DFT results

formula & symmetry & functional & remark & result \\
\hline
ErFe4Ge2 & P42/mnm & r²SCAN & 4f moments left out & net magnetic moment 9.90 μB per formula unit \\
LaNdMn$_2$As$_2$Te$_2$ & Pmm2, orthorhombic & r²SCAN+rVV10 & 4f moments left out & total magnetic moment 0.00 μB/formula unit \\
PtNi$_2$Co$_3$ & P4/mmm, tetragonal & r²SCAN & another spin order may be lower & net moment per formula unit 7.55 μB \\
NiTa2O6 & P42/mnm & r²SCAN+D4 & in its own antiferromagnetic order & net magnetic moment 0.00 μB per formula unit \\